Computed values

Q: What does HSEsol give for tetragonal LuCo<sub>2</sub>Ge<sub>2</sub> in I4/mmm?
A: The min. optical phonon freq. at Γ (imag. as negative) is 112.5 1/cm.

Q: What does PBEsol give for hexagonal LiZrPd<sub>2</sub> in P6<sub>3</sub>/mmc?
A: The min. optical phonon freq. at Γ (imag. as negative) is 76.76 1/cm.

Q: What does PBEsol give for Na4Au2PSb in Amm2?
A: The min. optical phonon freq. at Γ (imag. as negative) is 45.37 1/cm.

Q: What does MACE-MPA-0 (machine-learned potential) give for tetragonal Lu<sub>2</sub>NBi in P4/nmm?
A: The min. optical phonon freq. at Γ (imag. as negative) is 43.49 1/cm.

Q: What does PET-MAD-S 1.6 (machine-learned potential) give for rhombohedral YRhH<sub>6</sub> in R-3m?
A: The min. optical phonon freq. at Γ (imag. as negative) is 61.17 1/cm.

Task: estimate the PBEsol result for GeSiC2 in P-4m2 (at 4 GPa).
Answer: min. optical phonon freq. at Γ (imag. as negative) 283.2 1/cm, relative permittivity ε<sub>r</sub> (electronic contribution, averaged over directions) 7.498, orientation-averaged phonon thermal conductivity at 300 K 239.7 W m-1 K-1, lattice contribution to the thermal conductivity normal to the c axis at 300 K 261.0 W m-1 K-1, c-axis lattice thermal conductivity at 300 K 197.1 W m-1 K-1 and average lattice thermal conductivity of the isotopically pure crystal at 300 K 381.7 W m-1 K-1

Task: estimate the PBEsol result for BiAsO4 in I41/a (-1.5% biaxial strain in the (110) plane, other dimensions held).
Answer: min. optical phonon freq. at Γ (imag. as negative) 85.21 1/cm, relative permittivity ε<sub>r</sub> (electronic contribution, averaged over directions) 5.498 and polarization-averaged long-wavelength refractive index 2.345
Experimentally, unstrained BiAsO4 (tetrarooseveltite, scheelite type, I41/a) has a refractive index of 2.2 (at 589 nm, mean index).

Q: What does rVV10 give for HfZrNbTe6 in P3m1?
A: The min. optical phonon freq. at Γ (imag. as negative) is 20.41 1/cm.

Q: What does PBEsol give for monoclinic AuGeTaO<sub>5</sub> in C2/c?
A: The min. optical phonon freq. at Γ (imag. as negative) is -131.6 1/cm, the relative permittivity ε<sub>r</sub> (electronic contribution, averaged over directions) is 5.300 and the polarization-averaged long-wavelength refractive index is 2.302.

Q: What does PBEsol give for NiAs-type PtSn in P63/mmc (+0.75% biaxial strain in the (0001) plane)?
A: The min. optical phonon freq. at Γ (imag. as negative) is 72.16 1/cm.

Task: estimate the PBEsol result for tetragonal Au<sub>2</sub>AgGa in P4/mmm.
Answer: min. optical phonon freq. at Γ (imag. as negative) 55.92 1/cm

Task: estimate the PBEsol result for trigonal InAl<sub>5</sub>As<sub>3</sub>Sb<sub>3</sub> in P3m1 (-1.5% biaxial (11-20) strain at constant perpendicular cell length).
Answer: min. optical phonon freq. at Γ (imag. as negative) 30.91 1/cm